First-principles data

Crystal  Space group  System  Theory  Remark  Result
YAgSe₂  P2₁2₁2₁, #19  As_Se, Wyckoff position 4a at (0.23, 0.59, 0.73), chemical potentials most favourable to the defect  r2SCAN with HSE06 band edges  -  charge-state -1 formation energy (E_F at the VB maximum) 2.22 eV
wolframite-type ScTaO₄  -  Ti_Ta, at the chemical potential limit most favorable to the defect  r2SCAN with HSE06 band edges  further charges may be stable  charge-state +1 formation energy (E_F at the VB maximum) 0.79 eV; charge-state 0 formation energy (E_F at the VB maximum) 1.71 eV; charge-state -1 formation energy (E_F at the VB maximum) 2.83 eV; charge-state -2 formation energy (E_F at the VB maximum) 8.00 eV
cordierite (Al₄Mg₂O₁₈Si₅)  -  Sm substitutional on Mg, growth conditions giving the lowest defect formation energy  r2SCAN with HSE06 band edges  -  charge-state +1 formation energy (E_F at the VB maximum) -2.64 eV; charge-state 0 formation energy (E_F at the VB maximum) 2.92 eV; charge-state -1 formation energy (E_F at the VB maximum) 9.95 eV
SnGeS₃  P2₁/c, #14  v_S, 4e site at (0.05, 0.68, 0.92), most favorable growth conditions for the defect  r2SCAN+rVV10 with HSE06 band edges  further charges may be stable  charge-state 0 formation energy (E_F at the VB maximum) 0.64 eV
MgBeS₂  I4̄2d, #122  Li_Mg, at the chemical potential limit most favorable to the defect  r2SCAN with HSE06 band edges  -  charge-state +1 formation energy (E_F at the VB maximum) 0.61 eV; charge-state 0 formation energy (E_F at the VB maximum) 0.95 eV; charge-state -1 formation energy (E_F at the VB maximum) 1.95 eV
PtN2S2  C2/m  O on N's site, in equilibrium with the phases into which the crystal would decompose  r2SCAN+rVV10 with HSE06 band edges  -  charge-state 0 formation energy (E_F at the VB maximum) 2.34 eV
bixbyite In₂O₃  -  La_In, defect on 24d at 0.28, 0, 0.25, under the growth conditions where it forms most easily  r2SCAN with HSE06 band edges  -  charge-state +2 formation energy (E_F at the VB maximum) 0.57 eV; charge-state +1 formation energy (E_F at the VB maximum) 0.56 eV; charge-state 0 formation energy (E_F at the VB maximum) 1.07 eV
CsSb(PO₄)₂  P3̄, #147  F_O, Wyckoff position 2d (1/3, 2/3, 0.15), most favorable growth conditions for the defect  r2SCAN with HSE06 band edges  -  charge-state +1 formation energy (E_F at the VB maximum) -2.47 eV; charge-state -1 formation energy (E_F at the VB maximum) 4.08 eV
BaNdGaO4  P212121  Ga on Nd's site, in the growth that favours it most  r2SCAN with HSE06 band edges  -  charge-state 0 formation energy (E_F at the VB maximum) 2.64 eV; charge-state -1 formation energy (E_F at the VB maximum) 6.33 eV; charge-state -2 formation energy (E_F at the VB maximum) 9.99 eV
CuC₂N₃  Cmcm, #63  Zn_Cu, host decomposition products as atomic reservoirs  r2SCAN+rVV10 with HSE06 band edges  -  charge-state +1 formation energy (E_F at the VB maximum) -1.09 eV; charge-state 0 formation energy (E_F at the VB maximum) 1.34 eV; charge-state -1 formation energy (E_F at the VB maximum) 4.15 eV
La₂Ta₃O₈S₂  Pnnm, #58  v_Ta, 4e site at (0, 0, 0.29), most favorable growth conditions for the defect  r2SCAN with HSE06 band edges  Its formation energy is below zero at every Fermi level, so either the crystal takes up this defect in bulk, or a competing phase that would limit it isn't listed  charge-state +1 formation energy (E_F at the VB maximum) -0.80 eV; charge-state 0 formation energy (E_F at the VB maximum) -0.15 eV; charge-state -2 formation energy (E_F at the VB maximum) 1.44 eV; charge-state -3 formation energy (E_F at the VB maximum) 2.63 eV
gahnite (ZnAl₂O₄)  -  Alᵢ, at the chemical potential limit most favorable to the defect  r2SCAN with HSE06 band edges  -  charge-state +1 formation energy (E_F at the VB maximum) 4.91 eV; charge-state 0 formation energy (E_F at the VB maximum) 10.82 eV